DFT results

At the r2SCAN+rVV10 level, MgLiSeI [R3m] shows an E above hull of 62 meV atom⁻¹, a cohesive energy (E_coh) of 3.26 eV/atom, a calculated density of 3.46 g cm⁻³ and a formation energy E_f calculated with spin–orbit coupling (SOC) of -1.349 eV/atom.
According to r²SCAN, SrLa2Zn [P4/mmm] has an E above hull of 73 meV atom⁻¹, a cohesive energy (E_coh) of 2.89 eV/atom and a calculated density of 4.82 g cm⁻³.
According to r2SCAN+rVV10, C13H14FNO7S [P2_1] has an E above hull of 184 meV atom⁻¹, a cohesive energy (E_coh) of 4.89 eV/atom and a calculated density of 1.71 g cm⁻³.
According to r²SCAN, InBiLi4O6 [C2] has an E above hull of 0.0 meV atom⁻¹, a cohesive energy (E_coh) of 4.10 eV/atom, a calculated density of 5.91 g cm⁻³ and a formation energy E_f calculated with spin–orbit coupling (SOC) of -1.730 eV/atom.
At the r²SCAN level, SrSbO2Cl [Cmcm] shows an E above hull of 0.0 meV atom⁻¹, a cohesive energy (E_coh) of 4.58 eV/atom, a calculated density of 4.89 g cm⁻³ and a formation energy E_f calculated with spin–orbit coupling (SOC) of -2.312 eV/atom.
According to r²SCAN, Mg3PbLi2O6 [C2/m] has an E above hull of 8 meV atom⁻¹, a cohesive energy (E_coh) of 4.62 eV/atom, a calculated density of 5.44 g cm⁻³ and a formation energy E_f calculated with spin–orbit coupling (SOC) of -2.251 eV/atom.
At the r2SCAN+U level, V5Mn7O16 [P2_1/c] shows an E above hull of 12 meV atom⁻¹ and a calculated density of 4.75 g cm⁻³.
According to r2SCAN+rVV10, Fr2Te5 [C2/m] has an E above hull of 0.0 meV atom⁻¹, a calculated density of 5.95 g cm⁻³ and a formation energy E_f calculated with spin–orbit coupling (SOC) of -0.646 eV/atom.
According to r2SCAN+rVV10, IrTl2I2Br4 [C2/m] has an E above hull of 47 meV atom⁻¹, a cohesive energy (E_coh) of 2.88 eV/atom, a calculated density of 6.94 g cm⁻³ and a formation energy E_f calculated with spin–orbit coupling (SOC) of -0.493 eV/atom.
According to r2SCAN+rVV10, UTlLiSe3 [Cmcm] has an E above hull of 16 meV atom⁻¹, a cohesive energy (E_coh) of 4.26 eV/atom, a calculated density of 7.12 g cm⁻³ and a formation energy E_f calculated with spin–orbit coupling (SOC) of -1.223 eV/atom.
At the r²SCAN level, Mg3K4F10 [I4/mmm] shows an E above hull of 0.0 meV atom⁻¹, a cohesive energy (E_coh) of 4.52 eV/atom and a calculated density of 3.04 g cm⁻³.
According to r2SCAN+rVV10, CsK4I5 [Immm] has an E above hull of 21 meV atom⁻¹, a cohesive energy (E_coh) of 2.87 eV/atom, a calculated density of 3.35 g cm⁻³ and a formation energy E_f calculated with spin–orbit coupling (SOC) of -1.680 eV/atom.
According to r²SCAN, Dy2O2Te [I4/mmm] (remark: 4f levels left out) has an E above hull of 8 meV atom⁻¹, a calculated density of 8.46 g cm⁻³ and a formation energy E_f calculated with spin–orbit coupling (SOC) of -3.283 eV/atom.
At the r²SCAN level, TlYS2O8 [C2/m] shows an E above hull of 20 meV atom⁻¹, a cohesive energy (E_coh) of 4.95 eV/atom, a calculated density of 3.95 g cm⁻³ and a formation energy E_f calculated with spin–orbit coupling (SOC) of -2.033 eV/atom.
At the r²SCAN level, Mo2InCsO8 [P-3m1] shows an E above hull of 0.0 meV atom⁻¹, a cohesive energy (E_coh) of 5.24 eV/atom and a calculated density of 3.88 g cm⁻³.
At the r²SCAN level, MnLi5N4 [Pmmn] shows an E above hull of 19 meV atom⁻¹, a cohesive energy (E_coh) of 3.62 eV/atom and a calculated density of 2.47 g cm⁻³.
According to r2SCAN+rVV10, AgCuCl6 [P-1] has an E above hull of 55 meV atom⁻¹, a cohesive energy (E_coh) of 2.41 eV/atom and a calculated density of 3.09 g cm⁻³.
Experiment gives Ti7Br16 (orthorhombic, Pnnm) a density of 4.63 g/cm³ (single crystal). According to r2SCAN+U+rVV10, Ti7Br16 [P2_1/c] has an E above hull of 13 meV atom⁻¹ and a calculated density of 4.26 g cm⁻³.
At the r2SCAN+U level, Cu2AgF6 [P2_1/c] shows an E above hull of 16 meV atom⁻¹ and a calculated density of 5.13 g cm⁻³.
According to r²SCAN, NpCuCaSe3 [Cmcm] has an E above hull of 25 meV atom⁻¹, a cohesive energy (E_coh) of 4.59 eV/atom, a calculated density of 6.56 g cm⁻³ and a formation energy E_f calculated with spin–orbit coupling (SOC) of -1.573 eV/atom.
At the r2SCAN+rVV10 level, Rb3Cu3As2 [R-3m] shows an E above hull of 0.0 meV atom⁻¹, a cohesive energy (E_coh) of 2.98 eV/atom and a calculated density of 4.71 g cm⁻³.
At the r2SCAN+rVV10 level, Fr5IBr4 [Immm] shows an E above hull of 60 meV atom⁻¹, a calculated density of 4.99 g cm⁻³ and a formation energy E_f calculated with spin–orbit coupling (SOC) of -1.880 eV/atom.
Experimentally, Sc2SrO4 (Pnma) has a density of 4.59 g/cm³. According to r²SCAN, Sc2SrO4 [C2/c] has an E above hull of 29 meV atom⁻¹, a cohesive energy (E_coh) of 6.65 eV/atom and a calculated density of 4.28 g cm⁻³.
At the r²SCAN level, MnSr2S3 [Pnma] shows an E above hull of 21 meV atom⁻¹, a cohesive energy (E_coh) of 4.61 eV/atom and a calculated density of 3.75 g cm⁻³.